First-principles data

r2SCAN meta-GGA predicts that monoclinic Na₃Mn₂NpS₆ in C2/m, #12 has a ΔE_hull of 28 meV per atom, an E_coh per atom of 4.06 eV per atom, a density of states at the Fermi level of 0.36 per eV per atom, an unrenormalized Sommerfeld coefficient γ0 of 10.2 mJ/(mol K²), a density of 4.13 g cm⁻³ and a formation energy with SOC of -1.412 eV per atom.
PBEsol+DMFT at 600 K with a fixed double counting gives tetragonal V₆ZnIn in P4/mmm, #123 (double counting: fixed, bands: pbesol, kelvin: 600) a relative DMFT spectral weight of the magnetic ions at the poorer gap edge (taken as 0 for no gap or a gap set by a wide band) of 0.00 % and an electronic heat capacity coefficient by DMFT of 20.0 mJ/(mol K²).
PBEsol+DMFT gives TaCo3 in R-3m a linear specific heat coefficient γ of 10.912 mJ/(mol K²).
r2SCAN meta-GGA predicts that monoclinic Cu₃Au₂Be₂ in C2/m, #12 has a ΔE_hull of 6 meV per atom, an E_coh per atom of 3.83 eV per atom, a density of states at the Fermi level of 0.24 per eV per atom, an unrenormalized Sommerfeld coefficient γ0 of 3.92 mJ/(mol K²), a density of 11.74 g cm⁻³ and a formation energy with SOC of -0.113 eV per atom.
r²SCAN+rVV10 predicts that monoclinic Ag₂CdP₂S₆ in C2/c, #15 has a vibrational contribution to the entropy at 50 K of 58 J/(mol K), a vibrational contribution to the entropy at 100 K of 134 J/(mol K), a vibrational contribution to the entropy at 200 K of 258 J/(mol K), a vibrational contribution to the entropy at 298 K of 349 J/(mol K), a vibrational contribution to the entropy at 600 K of 526 J/(mol K) and a vibrational contribution to the entropy at 1000 K of 662 J/(mol K).
r2SCAN meta-GGA gives tetragonal Y₃Ir₂Ga in P4/mmm, #123 a ΔE_hull of 79 meV per atom, an E_coh per atom of 5.71 eV per atom, a density of states at the Fermi level of 0.42 per eV per atom, an unrenormalized Sommerfeld coefficient γ0 of 6.00 mJ/(mol K²), a density of 9.55 g cm⁻³ and a formation energy with SOC of -0.787 eV per atom.
PBEsol+DMFT predicts that orthorhombic HfMoSi in Fmmm, #69 has a linear specific heat coefficient γ of 4.671 mJ/(mol K²).
r²SCAN+rVV10 predicts that Ag2CdSnS4 in I-42m has a heat capacity at 50 K and constant volume of 76.8 J/(mol K), a heat capacity at 100 K and constant volume of 123.2 J/(mol K), a heat capacity at 200 K and constant volume of 169.6 J/(mol K), a heat capacity at 298 K and constant volume of 184.8 J/(mol K), a heat capacity at 600 K and constant volume of 196.0 J/(mol K) and a heat capacity at 1000 K and constant volume of 198.4 J/(mol K).
r2SCAN meta-GGA predicts that tetragonal La₂Sc₂Sn₂O in I4/mmm, #139 has a ΔE_hull of 0.0 meV per atom, an E_coh per atom of 5.20 eV per atom, a density of states at the Fermi level of 0.33 per eV per atom, an unrenormalized Sommerfeld coefficient γ0 of 5.39 mJ/(mol K²), a density of 6.03 g cm⁻³ and a formation energy with SOC of -1.588 eV per atom.
r2SCAN meta-GGA predicts that monoclinic LaYRu₂Si₄ in Pm, #6 has a ΔE_hull of 3 meV per atom, an E_coh per atom of 5.80 eV per atom, a density of states at the Fermi level of 0.41 per eV per atom, an unrenormalized Sommerfeld coefficient γ0 of 7.68 mJ/(mol K²) and a density of 6.12 g cm⁻³.
PBEsol+DMFT gives tetragonal Ba₄CuAgIn₂O₈ in I4/mmm, #139 a linear specific heat coefficient γ of 20.02 mJ/(mol K²).
r2SCAN meta-GGA gives Sr3SiO5 in P4/ncc a vibrational contribution to the entropy at 50 K of 17.1 J/(mol K), a vibrational contribution to the entropy at 100 K of 62.1 J/(mol K), a vibrational contribution to the entropy at 200 K of 145.8 J/(mol K), a vibrational contribution to the entropy at 298 K of 210.6 J/(mol K), a vibrational contribution to the entropy at 600 K of 345.6 J/(mol K) and a vibrational contribution to the entropy at 1000 K of 454.5 J/(mol K).
r2SCAN meta-GGA predicts that As in Im-3m has a ΔE_hull of 623 meV per atom, an E_coh per atom of 2.25 eV per atom, a density of states at the Fermi level of 0.52 per eV per atom, an unrenormalized Sommerfeld coefficient γ0 of 1.21 mJ/(mol K²) and a density of 6.62 g cm⁻³. When As (R-3m) is measured, the cohesive energy is 302.5 kJ/mol and the Sommerfeld coefficient is 0.19 mJ/(mol K²) (low-temperature calorimetry). When As (grey, trigonal, R-3m) is measured, the density is 5.73 g/cm³ (298 K).
r²SCAN+rVV10 gives monoclinic IrSbSe₄ in C2/m, #12 a heat capacity at 50 K and constant volume of 41.4 J/(mol K), a heat capacity at 100 K and constant volume of 96.6 J/(mol K), a heat capacity at 200 K and constant volume of 132.6 J/(mol K), a heat capacity at 298 K and constant volume of 141.6 J/(mol K), a heat capacity at 600 K and constant volume of 147.6 J/(mol K) and a heat capacity at 1000 K and constant volume of 148.8 J/(mol K).
r2SCAN meta-GGA predicts that Ta6W5Rh in Immm has a ΔE_hull of 6 meV per atom, an E_coh per atom of 7.95 eV per atom, a density of states at the Fermi level of 0.45 per eV per atom, an unrenormalized Sommerfeld coefficient γ0 of 12.7 mJ/(mol K²), a density of 17.52 g cm⁻³ and a formation energy with SOC of -0.192 eV per atom.
r²SCAN+U gives BaCoV2O8 in P-3 a heat capacity at 50 K and constant volume of 40 J/(mol K), a heat capacity at 100 K and constant volume of 95 J/(mol K), a heat capacity at 200 K and constant volume of 174 J/(mol K), a heat capacity at 298 K and constant volume of 218 J/(mol K), a heat capacity at 600 K and constant volume of 271 J/(mol K) and a heat capacity at 1000 K and constant volume of 288 J/(mol K).
r2SCAN meta-GGA gives rhombohedral sodium hexanitrorhodate(III) (Na3Rh(NO2)6) in R3̄m, #166 a heat capacity at 50 K and constant volume of 84 J/(mol K), a heat capacity at 100 K and constant volume of 198 J/(mol K), a heat capacity at 200 K and constant volume of 312 J/(mol K), a heat capacity at 298 K and constant volume of 367 J/(mol K), a heat capacity at 600 K and constant volume of 462 J/(mol K) and a heat capacity at 1000 K and constant volume of 508 J/(mol K).
r2SCAN meta-GGA gives tetragonal Ca₂Ir₃PtSi₄ in P4̄m2, #115 a ΔE_hull of 69 meV per atom, an E_coh per atom of 5.95 eV per atom, a density of states at the Fermi level of 0.56 per eV per atom, an unrenormalized Sommerfeld coefficient γ0 of 13.1 mJ/(mol K²), a density of 9.52 g cm⁻³ and a formation energy with SOC of -0.947 eV per atom.
PBEsol+DMFT predicts that Fe5Al4Si in P4/mmm has a linear specific heat coefficient γ of 46.02 mJ/(mol K²).
r2SCAN meta-GGA gives rhombohedral LaMgAg₂ in R3̄m, #166 a ΔE_hull of 9 meV per atom, an E_coh per atom of 3.11 eV per atom, a density of states at the Fermi level of 0.81 per eV per atom, an unrenormalized Sommerfeld coefficient γ0 of 7.64 mJ/(mol K²) and a density of 6.54 g cm⁻³.
r2SCAN meta-GGA gives monoclinic La₂ZnGa₂ in C2/m, #12 a ΔE_hull of 14 meV per atom, an E_coh per atom of 3.64 eV per atom, a density of states at the Fermi level of 0.55 per eV per atom, an unrenormalized Sommerfeld coefficient γ0 of 6.50 mJ/(mol K²) and a density of 6.51 g cm⁻³.
r²SCAN+rVV10 gives orthorhombic Sr₃SnBi₃ in Pnma, #62 a ΔE_hull of 31 meV per atom, an E_coh per atom of 3.27 eV per atom, a density of states at the Fermi level of 0.11 per eV per atom, an unrenormalized Sommerfeld coefficient γ0 of 1.82 mJ/(mol K²), a density of 6.50 g cm⁻³ and a formation energy with SOC of -0.831 eV per atom.
DFT (PBEsol) predicts that cubic MgSc₂In in Fm3̄m, #225 has a wavenumber of the lowest-lying optical phonon at the Brillouin zone centre (negative if imaginary) of 157.9 cm-1, an average linear CTE at 300 K of 13.27 ppm/°C, a thermodynamic Grüneisen parameter γth at 300 K of 1.427, a heat capacity Cp at 300 K of 97.80 J/(mol K) and an absolute entropy at 298.15 K of 137.28 J/(mol K).
r²SCAN+rVV10 gives monoclinic Y₆SnAs₂Se₃ in C2/m, #12 a ΔE_hull of 17 meV per atom, an E_coh per atom of 5.47 eV per atom, a density of states at the Fermi level of 0.29 per eV per atom, an unrenormalized Sommerfeld coefficient γ0 of 8.3 mJ/(mol K²), a density of 5.73 g cm⁻³ and a formation energy with SOC of -1.825 eV per atom.
r2SCAN meta-GGA gives monoclinic La₆Ir₃Ag in P2₁/m, #11 a ΔE_hull of 8 meV per atom, an E_coh per atom of 5.44 eV per atom, a density of states at the Fermi level of 0.65 per eV per atom, an unrenormalized Sommerfeld coefficient γ0 of 15.2 mJ/(mol K²), a density of 8.31 g cm⁻³ and a formation energy with SOC of -0.630 eV per atom.
r2SCAN meta-GGA predicts that VSb2 in I4/mcm has a ΔE_hull of 105 meV per atom, an E_coh per atom of 3.34 eV per atom, a density of states at the Fermi level of 0.46 per eV per atom, an unrenormalized Sommerfeld coefficient γ0 of 3.24 mJ/(mol K²), a density of 7.62 g cm⁻³ and a formation energy with SOC of -0.085 eV per atom.
r²SCAN+rVV10 gives hexagonal CrW₃S₈ in P6̄m2, #187 a ΔE_hull of 48 meV per atom, an E_coh per atom of 5.32 eV per atom, a density of states at the Fermi level of 0.08 per eV per atom, an unrenormalized Sommerfeld coefficient γ0 of 2.4 mJ/(mol K²), a density of 6.64 g cm⁻³ and a formation energy with SOC of -0.842 eV per atom.
r²SCAN+rVV10 gives orthorhombic In₂CrSe₄ in Imma, #74 a ΔE_hull of 37 meV per atom, an E_coh per atom of 3.52 eV per atom, a density of states at the Fermi level of 0.24 per eV per atom, an unrenormalized Sommerfeld coefficient γ0 of 3.85 mJ/(mol K²) and a density of 5.68 g cm⁻³.
r2SCAN meta-GGA predicts that monoclinic Li₂AlO(BO₃) in P2₁/c, #14 has a vibrational contribution to the entropy at 50 K of 4.0 J/(mol K), a vibrational contribution to the entropy at 100 K of 19.2 J/(mol K), a vibrational contribution to the entropy at 200 K of 61.6 J/(mol K), a vibrational contribution to the entropy at 298 K of 104.0 J/(mol K), a vibrational contribution to the entropy at 600 K of 208.8 J/(mol K) and a vibrational contribution to the entropy at 1000 K of 300.8 J/(mol K).
r²SCAN+rVV10 predicts that monoclinic Ba₆Pd₂HBr₃ in C2/m, #12 has a ΔE_hull of 55 meV per atom, an E_coh per atom of 3.63 eV per atom, a density of states at the Fermi level of 0.68 per eV per atom, an unrenormalized Sommerfeld coefficient γ0 of 19.2 mJ/(mol K²) and a density of 5.12 g cm⁻³.
r2SCAN meta-GGA predicts that CrSiAsO in Pmc21 has a vibrational contribution to the entropy at 50 K of 6.4 J/(mol K), a vibrational contribution to the entropy at 100 K of 25.6 J/(mol K), a vibrational contribution to the entropy at 200 K of 64.4 J/(mol K), a vibrational contribution to the entropy at 298 K of 94.8 J/(mol K), a vibrational contribution to the entropy at 600 K of 156.8 J/(mol K) and a vibrational contribution to the entropy at 1000 K of 206.0 J/(mol K).
r2SCAN meta-GGA predicts that rhombohedral YWN₃ in R3c, #161 has a vibrational contribution to the entropy at 50 K of 7.5 J/(mol K), a vibrational contribution to the entropy at 100 K of 27.0 J/(mol K), a vibrational contribution to the entropy at 200 K of 67.0 J/(mol K), a vibrational contribution to the entropy at 298 K of 100.5 J/(mol K), a vibrational contribution to the entropy at 600 K of 174.0 J/(mol K) and a vibrational contribution to the entropy at 1000 K of 234.5 J/(mol K).